Computed values

Pb5SSe3Te (I4mm) was studied in HISS, where its unit cell volume equals 599.7 Å³ and its number of formula units Z equals 2.

the Ca-Ir-In compound CaIrIn<sub>5</sub> (P4/mmm, No. 123) was studied in DFT-r2SCAN, where its unit cell volume equals 163.4 Å³ and its number of formula units Z equals 1.

Within r2SCAN+rVV10, Sc<sub>2</sub>S<sub>3</sub> (scandium(III) sulfide) (P-3m1, No. 164) is found to have a unit cell volume of 107.7 Å³ and a number of atoms in the cell of 5.

Within vdW-DF3-opt2, Y<sub>2</sub>Te<sub>3</sub> (yttrium(III) telluride) (R-3m, No. 166) is found to have a unit cell volume (hexagonal axes, 15 atoms) of 506.4 Å³ and a volume per atom of 33.76 Å³.

KRhF6 (R-3) was studied in DFT-PBEsol, where its unit cell volume (hexagonal axes) equals 355.8 Å³ and its number of formula units Z equals 3.

half-Heusler HfPtGe was studied in PW91, where its unit cell volume equals 236.5 Å³ and its number of atoms in the cell equals 12.

the Re-Mn-Ir compound ReMnIr<sub>6</sub> (P4/mmm, No. 123) was studied in DFT-r2SCAN, where its unit cell volume equals 113.2 Å³, its number of atoms in the cell equals 8 and its volume per atom equals 14.15 Å³.

Within DFT-r2SCAN, the La-Co-In compound La<sub>3</sub>CoIn (P1, No. 1) is found to have a unit cell volume (10 atoms) of 288.6 Å³.

Within PET-OMAD-S+D3(BJ) (machine-learned potential), NbAs (niobium arsenide) (I4<sub>1</sub>md, No. 109) is found to have a unit cell volume of 132.6 Å³ and a number of atoms in the cell of 8.

Within DFT-PBEsol, the Ta-Mo compound TaMo (Cmmm, No. 65) is found to have a unit cell volume of 65.24 Å³ and a number of formula units Z of 2.

ordered Sn<sub>1.5</sub>Ge<sub>2.5</sub>Pb<sub>3</sub> (Cm, No. 8) was studied in DFT-PBEsol, where its unit cell volume equals 917.0 Å³ and its number of atoms in the cell equals 28.

Within DFT-r2SCAN, SrPd2Au3 (P6/mmm) is found to have a unit cell volume (6 atoms) of 120.8 Å³ and a volume per atom of 20.14 Å³.

Cd2SSe (P4/mmm) was studied in PET-OMAD-S (machine-learned potential), where its unit cell volume equals 84.32 Å³ and its number of atoms in the cell equals 4.

Within vdW-DF3-opt2, MoTe<sub>2</sub> (molybdenum ditelluride) (P-3m1, No. 164) is found to have a unit cell volume of 225.7 Å³, a number of atoms in the cell of 9 and a volume per atom of 25.08 Å³.

Hf<sub>5</sub>C<sub>4</sub>N (R-3m, No. 166) was studied in PET-OMat-S (machine-learned potential), where its unit cell volume (hexagonal axes) equals 371.3 Å³ and its number of atoms in the cell equals 30.

ordered TiSe<sub>1.25</sub>Te<sub>0.75</sub> (Pm, No. 6) was studied in PBE+D3(BJ), where its unit cell volume equals 276.9 Å³ and its number of atoms in the cell equals 12.